Calculated properties

SevenNet-0 (machine-learned potential) run on AsMo6Sb in #200 finished: unit cell volume = 127.4 Å³, number of formula units Z = 1
DFT (r2SCAN) run on MnFe3 in P63/mmc finished: unit cell volume (Z = 2) = 96.56 Å³
DFT (r2SCAN) run on ZnAl3O5 in C2/c finished: unit cell volume (144 atoms) = 1325 Å³, volume per atom = 9.200 Å³
DFT (r2SCAN) run on MoTaW2 in #1 finished: unit cell volume (Z = 3) = 195.2 Å³